DFT results

formula, space group, functional, "computed band gap by G0W0, before the exciton [eV]"
ZnTaO3, No. 2, "G₀W₀@r2SCAN, before the exciton", 3.23